We ran DFT (PBEsol) on KPbIClBr (space group Pmmm, No. 47) and found that its unit cell volume (Z = 1) is 206.0 Å³.
When Rb2AsCl5 (space group I4mm, No. 107) is calculated with MACE-MPA-0 (machine-learned potential), the cell volume V is 536.3 Å³ and the number of formula units Z is 2.
When Cu2HgSnTe2Se2 (space group C2, No. 5) is calculated with DFT (r2SCAN), the unit-cell volume (Z = 2) is 438.2 Å³.
When WMoSe4 (space group P-6m2, No. 187) is calculated with r2SCAN+rVV10, the cell volume V (6 atoms) is 124.2 Å³.